Calculated properties

Formula & Space group & Case & Theory & Calculated band gap at the surface [eV] \\
\hline
MgCN2 & P63/mmc & (10-11) surface, ending in half a plane of Mg over N & DFT-r2SCAN & 2.99 \\